Calculated properties

CaNbF7(010) surface [P2_1/m], F termination above F and CaNbF3 by r²SCAN -> offset of occupied surface levels above the VB edge 0.21 eV, isotropic part of the surface stress tensor (positive for tension) 1.0 N/m
ZrSi on Si(111), with segregated Zn by r²SCAN with HSE06 band edges (remark: this method failed its lab check) -> electron Schottky barrier 0.48 eV, hole Schottky barrier 0.64 eV
CaF2-type nickel disilicide by r²SCAN -> crystal density 4.89 g/cm3, energy relative to the most stable decomposition products -29 meV/atom, E_coh per atom 5.00 eV atom⁻¹, total DOS at the Fermi energy 0.27 per eV per atom [observed: density = 4.89 g/cm³ (cubic)]
Ru2CrSb [Fm-3m] by r²SCAN -> elastic constant C11 295 GPa, elastic constant C12 176 GPa, elastic constant C44 137 GPa
Tl2Co3F8 [C2/m] by r²SCAN+U+rVV10 -> F 2p orbital occupancy per atom 5.7, occupied F 2p band centre relative to the VBM -4.20 eV
SrNb2O6(011) [P2_1/c]/InNbO4(11-1) [P2/c] stack by r²SCAN+rVV10 with HSE06 band edges -> valence band offset Ev(SrNb2O6) − Ev(InNbO4) 0.58 eV, conduction band offset Ec(SrNb2O6) − Ec(InNbO4) 0.22 eV
LiCuSc2Te4 [I-42m] by r²SCAN -> minimum optical phonon frequency ω_min at the Γ point (imaginary modes negative) 45.03 cm^-1
C6H4B2O4 [Pbca] by r²SCAN+rVV10 -> energy offset between the first and second valence bands 0.00 eV
struvite-type NH4NiPO4·6H2O by r²SCAN+U+rVV10 -> atomic volume 7.9 Å^3/atom
Ga3BAs4 [P-4m2], using the Ga3BP4 cell parameters by PBEsol -> minimum optical phonon frequency ω_min at the Γ point (imaginary modes negative) 34.59 cm^-1
K3CmF8 [I4/mmm] by r²SCAN -> F 2p orbital occupancy per atom 5.5, occupied F 2p band centre relative to the VBM -1.62 eV
LiPd(10-10) [P-6m2]/TiAlN2(001) [P4/mmm] [rock salt (100)] by r²SCAN+rVV10 -> minimum distance across the interface d_min 2.25 angstrom
CaTiO3 (calcium titanate) [R-3c] by B3LYP -> total magnetic moment per atom 0.00 μ_B/atom
La3AsS6 [Cmc2_1] by r²SCAN and r²SCAN+rVV10 (remark: signs depend on the cell's orientation) -> ionic contribution to the Pockels coefficient r33 7.47 pm/V, ionic contribution to the Pockels coefficient r23 0.55 pm/V, ionic contribution to the Pockels coefficient r51 -0.60 pm/V, ionic contribution to the Pockels coefficient r13 -0.22 pm/V, ionic contribution to the Pockels coefficient r42 -0.32 pm/V
amorphous La2O3, interstitial Ca by HSE06 (remark: this method failed its lab check; a learned potential made the glass; the carrier often lies away from the defect) -> standard deviation of the (+2/0) charge transition level above the VBM across sites 0.12 eV
MgRhAs [P-62m] by r²SCAN -> atomic volume 16.0 Å^3/atom
Ti4V2Mo5 [P-1] by r²SCAN (remark: metallic, and in good metals electrons carry most of the heat) -> Pugh's ratio B/G 3.17, longitudinal wave speed cL 5.74 km/s, shear-wave speed cs 2.70 km/s, average sound velocity 3.04 km/s, θ_Debye 363 K, minimum lattice contribution to the thermal conductivity 1.0 W/(m·K)
Ba3In(BO3)3 [R-3], temp. 300 K by r²SCAN -> cubic-to-harmonic force ratio in percent at classical thermal displacements 14, percent 4-phonon contribution to τ⁻¹ of heat-carrying phonons 6, percent of lattice heat conduction due to interband phonon tunneling 13
Sc2O3 (scandium oxide) [C2/m] by HSE06 -> calculated minimum direct band gap 5.739 eV [observed: Sc2O3 (Ia-3): band gap = 6.0 eV (approximate)]
La2SnSe4 [C2/m] by PET-OMAD-S (machine-learned potential) -> minimum optical phonon frequency ω_min at the Γ point (imaginary modes negative) 35.95 cm^-1
MgNi2O4 [I4_1/a], ISPIN = 1 by PBEsol -> length of lattice vector a 5.781 angstrom, lattice constant c 8.192 angstrom, crystal density 4.990 g/cm3, average nearest-neighbor distance 1.940 angstrom
Cs2RbPu3F12 [R-3m] by r²SCAN+U -> atomic volume 24.2 Å^3/atom
Y2RhSi2 [P4/mbm] by r²SCAN -> nearest-neighbour spacing d(Si–Si) 2.47 angstrom, minimum rhodium–silicon bond distance d_min 2.56 angstrom, minimum yttrium–silicon bond distance d_min 2.85 angstrom
BaGe2P2 [P4_2mc], hole carriers by r²SCAN + SOC (remark: The undoped crystal's own electrons and holes change the coefficient by 10 μV/K or more up to 10¹⁸ per cm³ at 900 K, and the second set's often at heavier doping and lower temperature too. Those values hang on the gap, and on giving electrons and holes the same relaxation time. r2SCAN usually makes a gap too narrow. HSE06 gives these bands a gap of 1.25 eV) -> maximum power factor per unit relaxation time (PF/τ) at room temperature 3.9 ×10¹⁰ W/(m K² s), maximum power factor per unit relaxation time (PF/τ) at 600 K 9.4 ×10¹⁰ W/(m K² s), maximum power factor per unit relaxation time (PF/τ) at 900 K 16 ×10¹⁰ W/(m K² s)